Calculated properties

With PBEsol, we obtain for the Nb-V-Mn-Al compound Nb$_{2}$VMn$_{3}$Al$_{6}$ (space group Imm2) a conventional cell volume of 323.6 Å³ and a number of atoms in the cell of 24.
Calculations on the Mg-Sc-Ga compound MgSc$_{2}$Ga$_{2}$ (space group P4/mbm) with MACE-MPA-0 (machine-learned potential) yield a unit cell volume (Z = 2) of 201.4 Å³ and a volume per atom of 20.14 Å³.
With HSE06, we obtain for CdBe$_{7}$S$_{5}$Se$_{3}$ (space group P3m1) a unit cell volume of 264.4 Å³ and a number of atoms in the cell of 16.
With r2SCAN, we obtain for SrCaPt2Cd (space group Imm2) a volume of the conventional unit cell of 236.1 Å³, a number of atoms in the cell of 10 and a volume per atom of 23.61 Å³.